Computed values

Task: estimate the r2SCAN with HSE06 band edges result for a Mg vacancy (V_Mg) in Zn3MgSe4 (#215) (remark: further charges may be stable).
Answer: unpaired electrons (charge +2) 0.00, unpaired electrons (charge -1) 1 and unpaired electrons (charge -2) 0.00

Q: What does r2SCAN with HSE06 band edges give for Sn on Bi's site in Ag3BiCd2O6 (C2/m)?
A: The unpaired electrons (charge 0) is 1 and the unpaired electrons (charge -1) is 0.00.

Task: estimate the r2SCAN with HSE06 band edges result for a Si-for-Al substitution (Si_Al) in Al2Cu2TeSe3 (#5).
Answer: unpaired electrons (charge +1) 0.00, unpaired electrons (charge 0) 1 and unpaired electrons (charge -1) 0.00

Task: estimate the r2SCAN with HSE06 band edges result for a Ni-for-Sn substitution (Ni_Sn) in BaSnF6 (barium hexafluorostannate) (#148).
Answer: unpaired electrons (charge +1) 1, unpaired electrons (charge 0) 0.00, unpaired electrons (charge -2) 2 and unpaired electrons (charge -4) 2

Q: What does r2SCAN with HSE06 band edges give for a S-for-F substitution (S_F) in Mg2SeO3F2 (#62)?
A: The unpaired electrons (charge +3) is 0.00, the unpaired electrons (charge +2) is 1, the unpaired electrons (charge +1) is 0.00, the unpaired electrons (charge 0) is 1 and the unpaired electrons (charge -1) is 0.00.

Q: What does r2SCAN with HSE06 band edges give for a Ti interstitial (Ti_i) in SnTiO4 (#109) (remark: further charges may be stable)?
A: The unpaired electrons (charge +4) is 0.00 and the unpaired electrons (charge +3) is 1.

Q: What does r2SCAN+rVV10 with HSE06 band edges give for N on Se's site in Sr4Se3S (P4/mmm) (site 2g at 0 0 0.25)?
A: The unpaired electrons (charge +1) is 2, the unpaired electrons (charge 0) is 1 and the unpaired electrons (charge -1) is 0.00.

Q: What does r2SCAN with HSE06 band edges give for interstitial Cu (Cu_i) in cubic diamond (carbon)?
A: The unpaired electrons (charge +1) is 0.00 and the unpaired electrons (charge 0) is 1.

Task: estimate the r2SCAN with HSE06 band edges result for an Al-for-C substitution (Al_C) in 6H-silicon carbide (Wyckoff position 2b at (1/3, 2/3, 0.04)).
Answer: unpaired electrons (charge +1) 0.00

Q: What does r2SCAN with HSE06 band edges give for a Ba vacancy (V_Ba) in ZnLa2BaO5 (#140) (remark: further charges may be stable)?
A: The unpaired electrons (charge +2) is 0.00, the unpaired electrons (charge -1) is 1 and the unpaired electrons (charge -2) is 0.00.

Task: estimate the r2SCAN with HSE06 band edges result for a Ta-for-W substitution (Ta_W) in Rb2WO4 (rubidium tungstate) (#12) (remark: further charges may be stable).
Answer: unpaired electrons (charge +1) 0.00, unpaired electrons (charge 0) 1 and unpaired electrons (charge -1) 0.00

Q: What does r2SCAN with HSE06 band edges give for a N-for-O substitution (N_O) in ZnInGaO4 (indium gallium zinc oxide) (#63) (8g site at (0.24, 0.51, 0.25))?
A: The unpaired electrons (charge 0) is 1 and the unpaired electrons (charge -1) is 0.00.